Computed values

formula; symmetry; functional; computed band gap [eV]
K7NbP4; Pmn21; HSE06; 2.12